Computed values

TlHfSe2 (thallium hafnium selenide) [P-3m1] / a learned potential, harmonic, on a structure that the potential relaxed and DFT didn't / ω_upper/ω_lower of the lowest phonon gap (MLIP, 1 if none) 1.47 / zero-point energy from a machine-learned potential 21.3 meV atom⁻¹ / MLIP vibrational entropy S_vib at 298 K 183.6 J/(mol K)
Ti2(CN2)N2 [Immm] / PET-MAD, harmonic, on a structure that the potential relaxed and DFT didn't / ω_upper/ω_lower of the lowest phonon gap (MLIP, 1 if none) 1.58 / zero-point energy from a machine-learned potential 96.7 meV atom⁻¹ / MLIP vibrational entropy S_vib at 298 K 103.6 J/(mol K)
Y4B3 (yttrium boride) [Pmma] / PET-OMat, harmonic, on a structure that the potential relaxed and DFT didn't / ω_upper/ω_lower of the lowest phonon gap (MLIP, 1 if none) 1.42 / zero-point energy from a machine-learned potential 53.9 meV atom⁻¹ / MLIP vibrational entropy S_vib at 298 K 184.1 J/(mol K)
Ag4K4BrF15 [Cm] / a learned potential, harmonic, on a structure that the potential relaxed and DFT didn't / ω_upper/ω_lower of the lowest phonon gap (MLIP, 1 if none) 1.09 / zero-point energy from a machine-learned potential 44.7 meV atom⁻¹ / MLIP vibrational entropy S_vib at 298 K 744 J/(mol K)
Hf3TiN2 (hafnium titanium nitride) [Amm2] / a learned potential, harmonic, on a structure that the potential relaxed and DFT didn't / ω_upper/ω_lower of the lowest phonon gap (MLIP, 1 if none) 1.06 / zero-point energy from a machine-learned potential 53.3 meV atom⁻¹ / MLIP vibrational entropy S_vib at 298 K 148.8 J/(mol K)
Sr4CaO5 [R-3m] / a learned potential, harmonic, on a structure that the potential relaxed and DFT didn't / ω_upper/ω_lower of the lowest phonon gap (MLIP, 1 if none) 1 / zero-point energy from a machine-learned potential 44.9 meV atom⁻¹ / MLIP vibrational entropy S_vib at 298 K 253 J/(mol K)
Hf2GeN4 [Pmma] / PET-MAD, harmonic, on a structure that the potential relaxed and DFT didn't / ω_upper/ω_lower of the lowest phonon gap (MLIP, 1 if none) 1 / zero-point energy from a machine-learned potential 73.4 meV atom⁻¹ / MLIP vibrational entropy S_vib at 298 K 128.1 J/(mol K)
ZnScO (zinc scandium oxide) [P-3] / PET-OMat, harmonic, on a structure that the potential relaxed and DFT didn't / ω_upper/ω_lower of the lowest phonon gap (MLIP, 1 if none) 1 / zero-point energy from a machine-learned potential 47.0 meV atom⁻¹ / MLIP vibrational entropy S_vib at 298 K 80.7 J/(mol K)